formula	symmetry	functional	net moment per formula unit [μB]
SrNiN	Pnma	GGA-PBEsol	0.00